Mg4WRh5 (space group P4/mmm) by r²SCAN -> nearest-neighbour Mg–Rh distance 2.63 Å, nearest-neighbour W–Rh distance 2.68 Å